First-principles data

Compound  Space group  Case  Method  Remark  Result
Zr2CoPdCu2In2  P-4m2, No. 115  -  r2SCAN meta-GGA  -  avg. Bader vol. (Zr) 14.2 Å³; avg. Bader vol. (Co) 16.3 Å³; avg. Bader vol. (Pd) 20.1 Å³; avg. Bader vol. (Cu) 15.5 Å³; avg. Bader vol. (In) 18.5 Å³
La8Sn2Ge  C2/m, No. 12  -  r2SCAN meta-GGA  -  net magnetic moment μ 0.10 Bohr magnetons per atom
Ba3Al2P4(001) surface  Pnma, No. 62  Ba-terminated, with P beneath  r²SCAN+rVV10  -  surface energy σ 0.82 J/m^2
CrNi7  P4/mmm, No. 123  -  r2SCAN meta-GGA  -  crystal density 8.93 g cm⁻³
Cs2Zr(IO3)6  R-3, No. 148  -  r2SCAN meta-GGA  -  E above hull 0.0 meV atom⁻¹; E_coh per atom 3.39 eV per atom; crystal density 4.86 g cm⁻³; E_form (SOC) -0.939 eV per atom
Ag7O8(NO3)  Fmm2, No. 42  -  r2SCAN meta-GGA  -  V_zz(N) -0.99 ×10²¹ V/m²; asymmetry parameter η of the N EFG tensor 0.11; abs(C_Q) for N 0.491 MHz; highest nuclear quadrupole resonance frequency of nitrogen 0.382 MHz
I-43d Y2C3(110) deposited on P42/mnm SnO2(100)  -  -  r²SCAN+rVV10 with HSE06 band edges  this method failed a lab check: a barrier's change between two metals on one substrate  n-type Schottky barrier -0.48 eV; p-type Schottky barrier 3.34 eV
In(NO3)3  Cc  holes  HSE06 with spin–orbit coupling  The holes are so heavy that they may hop rather than move in bands, which the calculation assumes  largest ratio of power factor to scattering time at 300 K 6.1 ×10¹⁰ W/(m K² s); largest ratio of power factor to scattering time at 600 K 4.9 ×10¹⁰ W/(m K² s); largest ratio of power factor to scattering time at 900 K 4.3 ×10¹⁰ W/(m K² s)
K2Cu3P4O12F4  P21/c  -  r2SCAN meta-GGA  -  potassium phonon band centre 119 cm⁻¹; copper phonon band centre 186 cm⁻¹; phosphorus phonon band centre 634 cm⁻¹; oxygen phonon band centre 512 cm⁻¹; fluorine phonon band centre 358 cm⁻¹
NiMnTaO6  P42nm  -  r²SCAN+U  -  avg. Bader vol. (Ni) 7.6 Å³; avg. Bader vol. (Mn) 6.7 Å³; avg. Bader vol. (Ta) 8.9 Å³; avg. Bader vol. (O) 11.5 Å³
monoclinic cupric fluoride  P21/c, No. 14  -  r2SCAN meta-GGA  -  first-neighbor distance r(Cu–F) 1.90 angstrom
ZrSiO4  I41/amd  P on Si's site  HSE06 hybrid DFT  shallow levels aren't counted  q_max (most positive stable charge) 1 e
U3Ni4Si4  Immm  (011) surface, ending in half a plane of U over Ni and Si  r2SCAN meta-GGA  -  work function φ 3.38 eV
Lu3B5O12  Pmna, No. 53  O vacancy, 4h position, fractional coordinates 0, 0.24, 0.07  HSE06 hybrid DFT  further charges may be stable  E(2+/0) - E_VBM 4.23 eV; E_CBM - E(2+/0) 2.94 eV
TiVGa2  P4/mmm, No. 123  -  r2SCAN meta-GGA  -  ρλ along the worst axis 16.6 ×10⁻¹⁶ Ω m²
DyZn12(110) surface  I4/mmm, No. 139  terminated by a half layer of Zn, with 2 Zn and 2 Zn beneath  r2SCAN meta-GGA  -  surface energy σ 1.32 J/m^2